First-principles data

According to r2SCAN, BiCTi₃ in Cmcm, orthorhombic (remark: metallic, and in good metals electrons carry most of the heat) has a bulk over shear modulus of 2.12, a longitudinal sound speed of 5.10 km/s, a transverse sound speed of 2.74 km/s, a mean sound speed of 3.06 km/s, a Debye temperature of 361 K and a minimum lattice thermal conductivity of 0.92 W/(m K).
According to r2SCAN, CaSn₂Y₂ in P4/mbm, tetragonal (remark: metallic, and in good metals electrons carry most of the heat) has a bulk over shear modulus of 1.47, a longitudinal sound speed of 4.61 km/s, a transverse sound speed of 2.76 km/s, a mean sound speed of 3.05 km/s, a Debye temperature of 296 K and a minimum lattice thermal conductivity of 0.60 W/(m K).
According to r2SCAN, Co₃RhZr₄ in Pm, monoclinic (remark: metallic, and in good metals electrons carry most of the heat) has a bulk over shear modulus of 3.00, a longitudinal sound speed of 4.89 km/s, a transverse sound speed of 2.35 km/s, a mean sound speed of 2.64 km/s, a Debye temperature of 307 K and a minimum lattice thermal conductivity of 0.82 W/(m K).
According to r2SCAN, Y4Ir2Pd in R-3m (remark: metallic, and in good metals electrons carry most of the heat) has a bulk over shear modulus of 2.59, a longitudinal sound speed of 4.18 km/s, a transverse sound speed of 2.11 km/s, a mean sound speed of 2.37 km/s, a Debye temperature of 248 K and a minimum lattice thermal conductivity of 0.58 W/(m K).
At the r2SCAN level, BaCaInMg in F4̄3m, cubic (remark: metallic, and in good metals electrons carry most of the heat) shows a bulk over shear modulus of 1.65, a longitudinal sound speed of 3.51 km/s, a transverse sound speed of 2.03 km/s, a mean sound speed of 2.26 km/s, a Debye temperature of 207 K and a minimum lattice thermal conductivity of 0.40 W/(m K).
According to r2SCAN, InMgSr₄ in P4/mmm, tetragonal (remark: metallic, and in good metals electrons carry most of the heat) has a bulk over shear modulus of 1.46, a longitudinal sound speed of 3.31 km/s, a transverse sound speed of 1.98 km/s, a mean sound speed of 2.19 km/s, a Debye temperature of 188 K and a minimum lattice thermal conductivity of 0.33 W/(m K).
At the r2SCAN level, Cu₂In₂IrPtTi₂ in P4̄m2, tetragonal (remark: metallic, and in good metals electrons carry most of the heat) shows a bulk over shear modulus of 5.16, a longitudinal sound speed of 4.38 km/s, a transverse sound speed of 1.72 km/s, a mean sound speed of 1.95 km/s, a Debye temperature of 232 K and a minimum lattice thermal conductivity of 0.69 W/(m K).
At the r2SCAN level, Ca3BiO3Cl3 in Pnma shows a bulk over shear modulus of 2.46, a longitudinal sound speed of 4.06 km/s, a transverse sound speed of 2.09 km/s, a mean sound speed of 2.34 km/s, a Debye temperature of 256 K and a minimum lattice thermal conductivity of 0.62 W/(m K).
At the r2SCAN level, Zr3Ti2Zn3 in Immm (remark: metallic, and in good metals electrons carry most of the heat) shows a bulk over shear modulus of 2.47, a longitudinal sound speed of 5.15 km/s, a transverse sound speed of 2.64 km/s, a mean sound speed of 2.95 km/s, a Debye temperature of 334 K and a minimum lattice thermal conductivity of 0.84 W/(m K).
At the r2SCAN level, Zn3Ga2Cr12S24 in I-4m2 shows a bulk over shear modulus of 1.97, a longitudinal sound speed of 6.12 km/s, a transverse sound speed of 3.37 km/s, a mean sound speed of 3.75 km/s, a Debye temperature of 425 K and a minimum lattice thermal conductivity of 1.0 W/(m K).
At the r2SCAN+U level, NiCo2F6 in P42/mnm shows a bulk over shear modulus of 3.23, a longitudinal sound speed of 6.00 km/s, a transverse sound speed of 2.81 km/s, a mean sound speed of 3.17 km/s, a Debye temperature of 417 K and a minimum lattice thermal conductivity of 1.3 W/(m K).
According to r2SCAN, Ba5Si3F in I4/mcm (remark: metallic, and in good metals electrons carry most of the heat) has a bulk over shear modulus of 1.73, a longitudinal sound speed of 3.50 km/s, a transverse sound speed of 2.00 km/s, a mean sound speed of 2.22 km/s, a Debye temperature of 206 K and a minimum lattice thermal conductivity of 0.41 W/(m K).
At the r2SCAN+U level, Ca₂CrO₈Ta₂ in P1̄, triclinic shows a bulk over shear modulus of 2.31, a longitudinal sound speed of 4.92 km/s, a transverse sound speed of 2.58 km/s, a mean sound speed of 2.88 km/s, a Debye temperature of 368 K and a minimum lattice thermal conductivity of 1.0 W/(m K).
According to r2SCAN, Zr3MnIr2 in P4/mmm (remark: metallic, and in good metals electrons carry most of the heat) has a bulk over shear modulus of 3.46, a longitudinal sound speed of 4.30 km/s, a transverse sound speed of 1.97 km/s, a mean sound speed of 2.22 km/s, a Debye temperature of 251 K and a minimum lattice thermal conductivity of 0.66 W/(m K).
At the r2SCAN level, BaO₆TaTe in P3̄1c, trigonal (remark: metallic, and in good metals electrons carry most of the heat) shows a bulk over shear modulus of 3.18, a longitudinal sound speed of 4.46 km/s, a transverse sound speed of 2.10 km/s, a mean sound speed of 2.36 km/s, a Debye temperature of 278 K and a minimum lattice thermal conductivity of 0.75 W/(m K).
At the r2SCAN+rVV10 level, Sb₆Sc₅Y in C2/m, monoclinic (remark: metallic, and in good metals electrons carry most of the heat) shows a bulk over shear modulus of 1.72, a longitudinal sound speed of 4.75 km/s, a transverse sound speed of 2.72 km/s, a mean sound speed of 3.02 km/s, a Debye temperature of 304 K and a minimum lattice thermal conductivity of 0.65 W/(m K).
In experiments on Ti0.6Nb0.4 (alloy, Im-3m), the Debye temperature is 224 K (calorimetric, read from smoothed curve through measured data, low-temperature specific heat). According to r2SCAN, Nb₂Ti₃ in I4/mmm, tetragonal (remark: metallic, and in good metals electrons carry most of the heat) has a bulk over shear modulus of 5.97, a longitudinal sound speed of 4.78 km/s, a transverse sound speed of 1.77 km/s, a mean sound speed of 2.01 km/s, a Debye temperature of 229 K and a minimum lattice thermal conductivity of 0.68 W/(m K).
According to r2SCAN+U, AlO₈W₃ in P1̄, triclinic has a bulk over shear modulus of 2.13, a longitudinal sound speed of 6.31 km/s, a transverse sound speed of 3.39 km/s, a mean sound speed of 3.78 km/s, a Debye temperature of 511 K and a minimum lattice thermal conductivity of 1.5 W/(m K).
At the r2SCAN+rVV10 level, strontium dithionate in R3, rhombohedral shows a bulk over shear modulus of 2.44, a longitudinal sound speed of 2.58 km/s, a transverse sound speed of 1.33 km/s, a mean sound speed of 1.49 km/s, a Debye temperature of 168 K and a minimum lattice thermal conductivity of 0.42 W/(m K).
According to r2SCAN, B₄Co₅Y₂ in Fmmm, orthorhombic (remark: metallic, and in good metals electrons carry most of the heat) has a bulk over shear modulus of 1.78, a longitudinal sound speed of 6.95 km/s, a transverse sound speed of 3.94 km/s, a mean sound speed of 4.38 km/s, a Debye temperature of 583 K and a minimum lattice thermal conductivity of 1.6 W/(m K).
According to r2SCAN, HfO₆SrW in P3̄1c, trigonal has a bulk over shear modulus of 2.22, a longitudinal sound speed of 4.82 km/s, a transverse sound speed of 2.56 km/s, a mean sound speed of 2.86 km/s, a Debye temperature of 349 K and a minimum lattice thermal conductivity of 0.93 W/(m K).
According to r2SCAN+rVV10, Sr2LaAgTe4 in P2/m has a bulk over shear modulus of 2.22, a longitudinal sound speed of 3.46 km/s, a transverse sound speed of 1.84 km/s, a mean sound speed of 2.05 km/s, a Debye temperature of 188 K and a minimum lattice thermal conductivity of 0.38 W/(m K).
At the r2SCAN level, FeHfP in P6̄2m, hexagonal (remark: metallic, and in good metals electrons carry most of the heat) shows a bulk over shear modulus of 1.66, a longitudinal sound speed of 5.64 km/s, a transverse sound speed of 3.26 km/s, a mean sound speed of 3.62 km/s, a Debye temperature of 447 K and a minimum lattice thermal conductivity of 1.2 W/(m K).
According to r2SCAN+rVV10, I₂La₂O₄Si in P1̄, triclinic has a bulk over shear modulus of 2.23, a longitudinal sound speed of 3.03 km/s, a transverse sound speed of 1.61 km/s, a mean sound speed of 1.80 km/s, a Debye temperature of 190 K and a minimum lattice thermal conductivity of 0.44 W/(m K).
At the r2SCAN level, LaOS in Cmce, orthorhombic shows a bulk over shear modulus of 2.18, a longitudinal sound speed of 5.32 km/s, a transverse sound speed of 2.84 km/s, a mean sound speed of 3.17 km/s, a Debye temperature of 350 K and a minimum lattice thermal conductivity of 0.84 W/(m K).
At the r2SCAN level, CaInPd in P6̄2m, hexagonal (remark: metallic, and in good metals electrons carry most of the heat) shows a bulk over shear modulus of 3.11, a longitudinal sound speed of 3.91 km/s, a transverse sound speed of 1.85 km/s, a mean sound speed of 2.09 km/s, a Debye temperature of 220 K and a minimum lattice thermal conductivity of 0.53 W/(m K).
According to r2SCAN, VIr3Al2 in P4/mmm (remark: metallic, and in good metals electrons carry most of the heat) has a bulk over shear modulus of 1.81, a longitudinal sound speed of 5.66 km/s, a transverse sound speed of 3.19 km/s, a mean sound speed of 3.55 km/s, a Debye temperature of 443 K and a minimum lattice thermal conductivity of 1.2 W/(m K).
At the r2SCAN level, IO₄PSr₂ in P2₁/c, monoclinic shows a bulk over shear modulus of 1.86, a longitudinal sound speed of 3.73 km/s, a transverse sound speed of 2.09 km/s, a mean sound speed of 2.32 km/s, a Debye temperature of 255 K and a minimum lattice thermal conductivity of 0.60 W/(m K).
According to r2SCAN, Ca₃Ge₁₃Ir₄ in Pm3̄n, cubic (remark: metallic, and in good metals electrons carry most of the heat) has a bulk over shear modulus of 1.76, a longitudinal sound speed of 4.80 km/s, a transverse sound speed of 2.73 km/s, a mean sound speed of 3.04 km/s, a Debye temperature of 342 K and a minimum lattice thermal conductivity of 0.82 W/(m K).
According to r2SCAN+U, NbO₂₄P₆V₃ in P1, triclinic has a bulk over shear modulus of 1.39, a longitudinal sound speed of 6.14 km/s, a transverse sound speed of 3.72 km/s, a mean sound speed of 4.11 km/s, a Debye temperature of 519 K and a minimum lattice thermal conductivity of 1.4 W/(m K).
At the r2SCAN+U level, ZnFe5O8 in I-4m2 shows a bulk over shear modulus of 2.64, a longitudinal sound speed of 7.27 km/s, a transverse sound speed of 3.65 km/s, a mean sound speed of 4.09 km/s, a Debye temperature of 550 K and a minimum lattice thermal conductivity of 1.7 W/(m K).
At the r2SCAN level, MnRu₂V in P4/mmm, tetragonal (remark: metallic, and in good metals electrons carry most of the heat) shows a bulk over shear modulus of 1.95, a longitudinal sound speed of 6.50 km/s, a transverse sound speed of 3.58 km/s, a mean sound speed of 3.99 km/s, a Debye temperature of 501 K and a minimum lattice thermal conductivity of 1.3 W/(m K).